Calculated properties

Formula & Space group & Functional & Remark & net moment m per formula unit [μB] \\
\hline
NaAg2CeCl8 & P2/m & r²SCAN+rVV10 & - & 0.00 \\
triclinic Mn$_7$V$_5$O$_{16}$ & P-1, #2 & r²SCAN+U & the magnetic order is undecided & 7.0 \\
monoclinic (H$_3$O)YF$_4$ & Cc, #9 & PBE & - & 0.00 \\
cubic Hf$_7$WO$_{16}$ & Fm-3m, #225 & r2SCAN & - & 0.00 \\
hexagonal YAl$_3$C$_3$ & P6$_3$/mmc, #194 & r2SCAN & - & 0.00 \\
trigonal Sc$_6$HO & P-31c, #163 & revTPSS & - & 0.00 \\
orthorhombic LaBC$_5$ & Cmcm, #63 & r2SCAN & - & 0.00 \\
orthorhombic Sr$_2$MnGe$_3$ & Pnnm, #58 & PBE & - & 0.00 \\
hexagonal BaBC$_7$ & P-6m2, #187 & r2SCAN & - & 0.00 \\
PaB2 & P6/mmm & r2SCAN & - & 0.00 \\
tetragonal Lu$_2$NiB$_2$ & P4/mbm, #127 & PBE & - & 0.00 \\
ScZrCuZn & P4mm & WC & doubtful: a missing or small moment may come from starting with too little spin, or none & 0.00 \\